{"compound": "GaSbO3", "space_group": "Cc", "method": "r2SCAN", "C44 [GPa]": 32.4, "C55 [GPa]": 37.4, "C66 [GPa]": 47.5, "C15 [GPa]": -18.3, "C25 [GPa]": -3.7, "C35 [GPa]": -3.5}
{"compound": "zinc-blende Ge0.5Si0.5", "system": "Pd_Ge", "method": "r²SCAN with HSE06 band edges", "remark": "further charges may be stable", "zero-phonon line for hole capture in charge state -1 [eV]": 0.77, "reorganisation energy λ for hole capture by a centre of charge -1 [eV]": 0.14, "avg. phonon energy (h⁺ capture at q = -1) [meV]": 33, "lower limit of the Huang-Rhys parameter for hole capture at q = -1": 4.3, "luminescence peak if a centre of charge -1 captures a hole radiatively [eV]": 0.63}
{"compound": "delafossite CuScO2", "space_group": "R-3m", "method": "r²SCAN+U", "frequency of the highest optical mode at q = 0 neglecting LO–TO splitting [cm-1]": 693, "fraction of the total IR intensity in the strongest line [%]": 71, "maximum IR mode intensity [km/mol per formula unit]": 2117, "volume-normalised total infrared band strength [km/mol per Å³]": 58.79, "strongest IR peak wavenumber [cm-1]": 352}
{"compound": "BaRhGa", "space_group": "P4/nmm", "method": "PBEsol+SOC", "D(E) averaged from about 0.2 eV below to about 0.2 eV above E_F [states/eV per atom]": 0.392}
{"compound": "LiCrBr4", "space_group": "P2/m", "system": "T = 300 K", "method": "r²SCAN+U+rVV10", "phonon frequency below which 50% of the heat is carried [cm-1]": 48, "phonon frequency below which 90% of the heat is carried [cm-1]": 114}
{"compound": "(110) TiMoSn surface", "space_group": "I4/mmm", "system": "4.4 Å thick film", "method": "SCAN+rVV10", "remark": "doubtful: it includes the strain energy of another functional's geometry", "surface energy [J/m2]": 1.82}
{"compound": "GaAlO3", "space_group": "R32", "system": "CB electrons", "method": "HSE06 with spin–orbit coupling", "thermopower at 300 K for a doping level of 1e+18 cm⁻³ [μV K⁻¹]": -353, "thermopower at 300 K for a doping level of 1e+19 cm⁻³ [μV K⁻¹]": -168, "thermopower at 300 K for a doping level of 1e+20 cm⁻³ [μV K⁻¹]": -48}
{"compound": "D019 Ti3In", "method": "LDA", "remark": "doubtful: it includes the strain energy of another functional's geometry", "ΔH_f [eV atom⁻¹]": -0.17}
{"compound": "NbRhIrZn", "space_group": "I-4m2", "method": "r2SCAN", "avg. Bader charge (Nb) [e]": 1.52, "avg. Bader charge (Rh) [e]": -0.67, "avg. Bader charge (Ir) [e]": -1.17, "avg. Bader charge (Zn) [e]": 0.33}
{"compound": "TbScGe", "space_group": "I4/mmm", "method": "r2SCAN", "DOS at the Fermi level [per eV per atom]": 0.54}
{"compound": "cubic CdSe (110)/orthorhombic SrH2 (011)", "method": "r²SCAN+rVV10", "interface separation energy [J/m2]": 1.18, "minimum interfacial distance [Å]": 1.88, "interface dipole potential [eV]": 1.65}
{"compound": "Mg2IrGa", "space_group": "P63/mmc", "method": "r2SCAN", "ε′(633 nm)": 1.2, "ε_2 at 633 nm": 14}
{"compound": "HfZr3C3", "space_group": "Pm-3m", "method": "r2SCAN", "modulus of elasticity in shear [GPa]": 136, "E-modulus [GPa]": 333}
{"compound": "NaCaLuH6", "space_group": "P-6", "system": "at 10 GPa", "method": "PET-OMat-S (machine-learned potential)", "frequency of the lowest Γ-point optical mode (negative values denote imaginary frequencies) [cm-1]": 88.97}
{"compound": "Ag3GeF7", "space_group": "Cm", "system": "CB electrons", "method": "r²SCAN with spin–orbit coupling", "maximum PF/τ at 300 K [×10¹⁰ W/(m K² s)]": 3.2, "maximum PF/τ at 600 K [×10¹⁰ W/(m K² s)]": 8.9, "maximum PF/τ at 900 K [×10¹⁰ W/(m K² s)]": 16}
{"compound": "PuNi3", "space_group": "Pm-3m", "method": "PBEsol", "remark": "without LO-TO splitting", "ω_max(Γ) [cm-1]": 206}
{"compound": "Ti3MoSi2", "space_group": "P4/mmm", "method": "r2SCAN", "volume per atom [Å³ per atom]": 15.0}
{"compound": "Sr2VN3", "space_group": "C2/c", "system": "electrons", "method": "r²SCAN with spin–orbit coupling", "maximum PF/τ at 300 K [×10¹⁰ W/(m K² s)]": 6.7, "maximum PF/τ at 600 K [×10¹⁰ W/(m K² s)]": 16, "maximum PF/τ at 900 K [×10¹⁰ W/(m K² s)]": 23}
{"compound": "In3Al3P4As2", "space_group": "P3m1", "method": "GFN1-xTB (tight binding)", "remark": "without LO-TO splitting", "ω_max(Γ) [cm-1]": 408}
{"compound": "ScAgTe2", "space_group": "P3m1", "method": "MACE-MPA-0 (machine-learned potential)", "elastic stiffness constant C44 [GPa]": 10.13, "ν_H": 0.364, "aggregate compressional wave velocity V_P [km/s]": 3.234, "S-wave velocity of the polycrystalline material [km/s]": 1.496, "θ_D^el [K]": 161.9}
{"compound": "Ni5Cu6Zn", "space_group": "Cmmm", "method": "r2SCAN", "ε_2^inter(0.5 eV)": 76, "ε_2^inter(0.75 eV)": 64, "ε_2^inter(1 eV)": 47, "ε_2^inter(1.25 eV)": 35, "ε_2^inter(1.5 eV)": 25, "ε_2^inter(2 eV)": 17}
{"compound": "CoMnIO6", "space_group": "P-31c", "method": "r²SCAN+U", "E_above_hull [meV/atom]": 42, "volumetric mass density [g/cc]": 5.64, "heat of formation with spin-orbit effects included [eV atom⁻¹]": -1.052}
{"compound": "LaYCu2", "space_group": "Fm-3m", "method": "PBEsol", "frequency of the lowest Γ-point optical mode (negative values denote imaginary frequencies) [cm-1]": 67.97}
{"compound": "La4InSi3", "space_group": "Pmm2", "method": "r2SCAN", "N_5d(E_F) of La in states/(eV·La atom)": 0.68, "N_4f(E_F) of La in states/(eV·La atom)": 0.079, "N_5s(E_F) of In in states/(eV·In atom)": 0.014, "N_5p(E_F) of In in states/(eV·In atom)": 0.27, "N_3p(E_F) of Si in states/(eV·Si atom)": 0.20}
{"compound": "Sr3ZnTaNbO9", "space_group": "P3m1", "method": "r2SCAN", "volume per atom [Å³ per atom]": 13.0}
{"compound": "V3Rh5", "space_group": "Amm2", "method": "r2SCAN", "compression modulus [GPa]": 253}
{"compound": "hexagonal CuScO2 (10-10)/orthorhombic PtF4 (110)", "method": "r²SCAN+rVV10", "interface separation energy [J/m2]": 1.31, "minimum interfacial distance [Å]": 2.01, "interface dipole potential [eV]": -3.04}
{"compound": "YMnRh2", "space_group": "P4/mmm", "method": "PBEsol", "elastic stiffness constant C12 [GPa]": 91.88, "elastic stiffness constant C13 [GPa]": 128.5, "elastic stiffness constant C33 [GPa]": 182.8, "elastic stiffness constant C44 [GPa]": 72.81, "maximum spin magnetic moment on a single atom [μB]": 3.800, "magnetocrystalline anisotropy energy (MAE, easy axis positive) [meV/atom]": -0.062}
{"compound": "Ti2TaZn3", "space_group": "P4/mmm", "method": "r2SCAN", "remark": "metallic, and in good metals electrons carry most of the heat", "B/G": 1.78, "longitudinal acoustic velocity [km/s]": 5.25, "speed of sound (transverse waves) [km/s]": 2.98, "average elastic wave velocity v_m [km/s]": 3.31, "T_Debye [K]": 395, "glass limit of κ_lat [W/(m K)]": 1.0}
{"compound": "LaPtGa", "space_group": "Pnma", "method": "r2SCAN", "ε_2^inter(0.5 eV)": 81, "ε_2^inter(0.75 eV)": 73, "ε_2^inter(1 eV)": 48, "ε_2^inter(1.25 eV)": 35, "ε_2^inter(1.5 eV)": 19, "ε_2^inter(2 eV)": 13}
{"compound": "CaMg2La", "space_group": "Fm-3m", "method": "OFR2", "D(E) averaged from about 0.2 eV below to about 0.2 eV above E_F [states/eV per atom]": 0.913, "mean magnitude of the group velocity on the Fermi surface [10⁵ m/s]": 3.583}
{"compound": "double perovskite Sr2CdWO6", "space_group": "P21/c", "method": "r2SCAN", "electron Fröhlich coupling constant": 3.53, "binding energy of the electron polaron [meV]": 241, "effective LO phonon energy ħω_LO [meV]": 65}